{"formula": "Sc2GeS4", "sg": "C2/m", "xc": "DFT (PBEsol)", "calculated lowest direct bandgap [eV]": 0.889}
{"formula": "Mg₆Ge₂Si", "sg": "No. 71", "case": "T/K = 600", "xc": "DFT (r2SCAN)", "phononic part of the thermal conductivity for heat flow along the crystallographic a axis [W/mK]": 3.5, "κL,b [W/mK]": 3.4, "lattice thermal conductivity along the c axis [W/mK]": 3.1}